At the r2SCAN+rVV10 level, Cu2Ga2Te3S (C2) shows an isochoric heat capacity (50 K) of 72.8 J/(mol K), an isochoric heat capacity (100 K) of 135.2 J/(mol K), an isochoric heat capacity (200 K) of 177.6 J/(mol K), an isochoric heat capacity (298 K) of 188.8 J/(mol K), an isochoric heat capacity (600 K) of 196.8 J/(mol K) and an isochoric heat capacity (1000 K) of 198.4 J/(mol K).
At the r2SCAN meta-GGA level, CaZnTi2O6 (C2/c) shows an isochoric heat capacity (50 K) of 28 J/(mol K), an isochoric heat capacity (100 K) of 78 J/(mol K), an isochoric heat capacity (200 K) of 150 J/(mol K), an isochoric heat capacity (298 K) of 188 J/(mol K), an isochoric heat capacity (600 K) of 230 J/(mol K) and an isochoric heat capacity (1000 K) of 242 J/(mol K).